Calculated properties

With r²SCAN, we obtain for magnesium metaborate (MgB₂O₄) (space group C2/c) an electron density of states mass of 0.58 m_e, an effective density of conduction states at 300 K of 1.1e+19 per cm³, a distance to the next conduction band of 0.90 eV, a hole mass of 3.8 m_e, a hole density of states mass of 10 m_e and an effective density of valence states at 300 K of 8.1e+20 per cm³.